Calculated properties

compound, symmetry, system, method, remark, result, observed
Cu3Al with Au on 4 of 18 Cu sites, -, -, r²SCAN, -, volume change relative to the constituent elements -3.44 %; heat of formation -0.225 eV/atom; signed distance to the convex hull of competing phases (negative if stable) -0.0090 eV/atom, -
PdAu3I8 (palladium gold iodide), #12, -, r2SCAN+rVV10, -, E_above_hull 30 meV atom⁻¹; cohesion energy 2.36 eV/atom; density of states at the Fermi level 0.49 per eV per atom; unenhanced Sommerfeld coefficient γ 13.8 mJ/(mol K²); D_calc 6.88 g/cc; formation energy E_f calculated with spin–orbit coupling (SOC) -0.053 eV/atom, -
intermetallic FeIn4, #229, -, PBEsol+DMFT, -, Sommerfeld constant 40.085 mJ/(mol K²), -
intermetallic La7Rh5, #12, -, "a learned potential, harmonic, at constant volume, without any electrons' part, on a structure that the potential relaxed and DFT didn't", -, MLIP harmonic C_V(298 K) 294 J/(mol K), -
Mn2AuS4 (manganese gold sulfide), #227, -, r²SCAN, -, E_above_hull 47 meV atom⁻¹; cohesion energy 3.74 eV/atom; density of states at the Fermi level 0.43 per eV per atom; unenhanced Sommerfeld coefficient γ 7.14 mJ/(mol K²); D_calc 5.50 g/cc; formation energy E_f calculated with spin–orbit coupling (SOC) -0.646 eV/atom, -
TiP2 (titanium phosphide), #62, -, r²SCAN, -, specific heat capacity at room temperature 0.598 kJ/(kg K); molar electronic heat capacity C_e 0.6 J/(mol K), -
Cu2GeTe3, #44, -, r2SCAN+rVV10, -, E_above_hull 15 meV atom⁻¹; cohesion energy 3.40 eV/atom; density of states at the Fermi level 0.15 per eV per atom; unenhanced Sommerfeld coefficient γ 2.16 mJ/(mol K²); D_calc 6.11 g/cc; formation energy E_f calculated with spin–orbit coupling (SOC) -0.092 eV/atom, "Cu2GeTe3 (cubic, F-43m): density = 6.11 g/cm³ (X-ray density from measured cell); Cu2GeTe3 (phase not stated): formation enthalpy = -92 kJ/mol (298 K, EMF)"
GdRh5Si3 (gadolinium rhodium silicide), #176, -, r²SCAN, -, E_above_hull 0.0 meV atom⁻¹; cohesion energy 6.04 eV/atom; density of states at the Fermi level 0.37 per eV per atom; unenhanced Sommerfeld coefficient γ 7.92 mJ/(mol K²); D_calc 9.33 g/cc, -
MgSnN2 (magnesium tin nitride), #122, -, PBEsol, -, lowest q = 0 optical phonon frequency ν_opt (minus sign if imaginary) 161.9 cm⁻¹; mean coefficient of linear thermal expansion at room temperature 4.367 ppm/K; Grüneisen coefficient at a temperature of 300 K 0.767; C_p(300 K) 74.12 J/(mol K); entropy at 298.15 K 71.28 J/(mol K), -
Si2OS3, C2, -, "a learned potential, harmonic, on a structure that the potential relaxed and DFT didn't", -, "first phononic band gap edge ratio from a machine-learned interatomic potential (upper/lower, 1 when there is no gap) 1.05; vibrational zero-point energy calculated with a machine learning force field 69.6 meV atom⁻¹; vibrational entropy at 298 K from a machine-learning potential 120.0 J/(mol K)", -
"a-Al–Ti–O (18.6 at.% Al, 17.9 at.% Ti and 63.6 at.% O)", -, -, r2SCAN+rVV10, a learned potential made the glass, S_vib(300 K) 1.78 k_B per atom; zero-point vibrational energy (ZPVE) 82.9 meV atom⁻¹, -
Nb5Pd4P4, I4/m, -, r²SCAN, -, isochoric molar heat capacity at 50 K 70 J/(mol K); isochoric molar heat capacity at 100 K 174 J/(mol K); isochoric molar heat capacity at 200 K 265 J/(mol K); isochoric molar heat capacity at 298 K 294 J/(mol K); isochoric molar heat capacity at 600 K 316 J/(mol K); isochoric molar heat capacity at 1000 K 321 J/(mol K), -
a-SiTeSe (atomic ratio Si:Te:Se = 12:49:39), -, -, r2SCAN+rVV10, a learned potential made the glass, S_vib(300 K) 5.40 k_B per atom; zero-point vibrational energy (ZPVE) 25.5 meV atom⁻¹, -
intermetallic TaPt, #123, -, r²SCAN, -, lowest q = 0 optical phonon frequency ν_opt (minus sign if imaginary) 116.0 cm⁻¹; mean coefficient of linear thermal expansion at room temperature 7.336 ppm/K; linear thermal expansion coefficient perpendicular to the c axis at room temperature 8.343 ppm/K; linear thermal expansion coefficient parallel to the c axis at room temperature 5.322 ppm/K; Grüneisen coefficient at a temperature of 300 K 2.345; C_p(300 K) 49.64 J/(mol K), -
SrCr5Se8 (strontium chromium selenide), #8, -, r²SCAN, -, E_above_hull 46 meV atom⁻¹; cohesion energy 3.82 eV/atom; density of states at the Fermi level 0.29 per eV per atom; unenhanced Sommerfeld coefficient γ 9.7 mJ/(mol K²); D_calc 5.35 g/cc, -
intermetallic Nb2FeNiSn2, #122, -, r²SCAN, -, entropy of lattice vibrations at 50 K 11.4 J/(mol K); entropy of lattice vibrations at 100 K 49.2 J/(mol K); entropy of lattice vibrations at 200 K 123.0 J/(mol K); entropy of lattice vibrations at 298 K 176.4 J/(mol K); entropy of lattice vibrations at 600 K 276.6 J/(mol K); entropy of lattice vibrations at 1000 K 352.2 J/(mol K), -
Ta3NbGa2, Amm2, -, PBEsol+DMFT, -, Sommerfeld constant 12.624 mJ/(mol K²), -
La3BiSb2 (lanthanum bismuth antimonide), #71, -, r2SCAN+rVV10, -, E_above_hull 1 meV atom⁻¹; cohesion energy 4.92 eV/atom; density of states at the Fermi level 0.08 per eV per atom; unenhanced Sommerfeld coefficient γ 1.08 mJ/(mol K²); D_calc 6.81 g/cc; formation energy E_f calculated with spin–orbit coupling (SOC) -1.450 eV/atom, -
Ti4InSbN2, #187, -, r²SCAN, -, E_above_hull 85 meV atom⁻¹; cohesion energy 5.31 eV/atom; density of states at the Fermi level 0.77 per eV per atom; unenhanced Sommerfeld coefficient γ 14.56 mJ/(mol K²); D_calc 6.52 g/cc; formation energy E_f calculated with spin–orbit coupling (SOC) -1.156 eV/atom, -
Ti2Nb3B6 (titanium niobium boride), #65, -, r²SCAN, -, E_above_hull 19 meV atom⁻¹; cohesion energy 6.90 eV/atom; density of states at the Fermi level 0.20 per eV per atom; unenhanced Sommerfeld coefficient γ 5.1 mJ/(mol K²); D_calc 6.34 g/cc, -
intermetallic Y4NiZn3, #123, -, r²SCAN, -, E_above_hull 15 meV atom⁻¹; cohesion energy 3.56 eV/atom; density of states at the Fermi level 0.75 per eV per atom; unenhanced Sommerfeld coefficient γ 14.16 mJ/(mol K²); D_calc 5.84 g/cc, -
intermetallic Sr4YIn5, #123, -, r²SCAN, -, E_above_hull 24 meV atom⁻¹; cohesion energy 2.88 eV/atom; density of states at the Fermi level 0.49 per eV per atom; unenhanced Sommerfeld coefficient γ 11.7 mJ/(mol K²); D_calc 5.28 g/cc, -
Cu2CoS3 (copper cobalt sulfide), #59, -, PBEsol+DMFT, -, Sommerfeld constant 6.954 mJ/(mol K²), -
intermetallic La3Pd2In3, #12, -, r²SCAN, -, E_above_hull 68 meV atom⁻¹; cohesion energy 4.16 eV/atom; density of states at the Fermi level 0.59 per eV per atom; unenhanced Sommerfeld coefficient γ 11.12 mJ/(mol K²); D_calc 7.58 g/cc, -
CaCu3Mn3RuO12, #148, -, r2SCAN+U, -, E_above_hull 15 meV atom⁻¹; density of states at the Fermi level 0.20 per eV per atom; unenhanced Sommerfeld coefficient γ 9.2 mJ/(mol K²); D_calc 5.88 g/cc, -
Cs2NaAsO4, P21/m, -, r²SCAN, -, isochoric molar heat capacity at 50 K 62.4 J/(mol K); isochoric molar heat capacity at 100 K 104.8 J/(mol K); isochoric molar heat capacity at 200 K 144.8 J/(mol K); isochoric molar heat capacity at 298 K 164.0 J/(mol K); isochoric molar heat capacity at 600 K 187.2 J/(mol K); isochoric molar heat capacity at 1000 K 195.2 J/(mol K), -
Ir2Cu3, R-3m, -, r²SCAN, -, E_above_hull 69 meV atom⁻¹; cohesion energy 5.12 eV/atom; density of states at the Fermi level 0.71 per eV per atom; unenhanced Sommerfeld coefficient γ 8.45 mJ/(mol K²); D_calc 14.86 g/cc; formation energy E_f calculated with spin–orbit coupling (SOC) 0.052 eV/atom, -
GaPSSe3, #1, -, r²SCAN, -, lowest q = 0 optical phonon frequency ν_opt (minus sign if imaginary) 61.33 cm⁻¹; mean coefficient of linear thermal expansion at room temperature 12.56 ppm/K; Grüneisen coefficient at a temperature of 300 K 0.572; C_p(300 K) 135.54 J/(mol K); entropy at 298.15 K 198.78 J/(mol K), -
LaY3Pd2, Pmc21, -, r²SCAN, -, E_above_hull 24 meV atom⁻¹; cohesion energy 4.68 eV/atom; density of states at the Fermi level 0.95 per eV per atom; unenhanced Sommerfeld coefficient γ 13.38 mJ/(mol K²); D_calc 6.47 g/cc, -
CsIrPoO6, #74, -, r²SCAN, -, E_above_hull 40 meV atom⁻¹; cohesion energy 4.01 eV/atom; density of states at the Fermi level 0.22 per eV per atom; unenhanced Sommerfeld coefficient γ 4.59 mJ/(mol K²); D_calc 7.22 g/cc; formation energy E_f calculated with spin–orbit coupling (SOC) -0.939 eV/atom, -
intermetallic Mo3Rh, #223, fixed Nb3Rh cell, PBEsol+DMFT, -, Sommerfeld constant 18.768 mJ/(mol K²), -
Na2C3O2, #15, -, r²SCAN, -, isochoric molar heat capacity at 50 K 25.2 J/(mol K); isochoric molar heat capacity at 100 K 67.9 J/(mol K); isochoric molar heat capacity at 200 K 105.0 J/(mol K); isochoric molar heat capacity at 298 K 121.8 J/(mol K); isochoric molar heat capacity at 600 K 147.7 J/(mol K); isochoric molar heat capacity at 1000 K 161.7 J/(mol K), -